Calculated properties

AgCd₂AlTe₄ [I4̄2m, no. 121] by r2SCAN+rVV10 → unit cell volume (16 atoms) 518.7 Å³
RuCoAgAl [F4̄3m, no. 216] by SevenNet-0 (machine-learned potential) → unit cell volume 231.6 Å³, number of atoms in the cell 16
CsCl-type LiAu by PBE+D3 → unit cell volume 28.09 Å³, number of atoms in the cell 2
Sm₂ScAu₃Sb₄ [I4̄2d, no. 122] by r2SCAN → unit cell volume (40 atoms) 968.0 Å³